Calculated properties

A (10$\bar{1}$4)-oriented surface of CsGdS$_2$ (cesium gadolinium sulfide) in R$\bar{3}$m, rhombohedral (S termination above CsGd) was studied in r2SCAN+rVV10, where its occupied surface-state energy referenced to the valence band top equals 0.11 eV and its azimuthally averaged tensile surface stress equals 0.5 N/m.